C$_{8}$H$_{16}$N$_{2}$O$_{2}$ in P2$_{1}$/c, no. 14 was studied in r2SCAN+rVV10, where its C46 equals 1.9 GPa.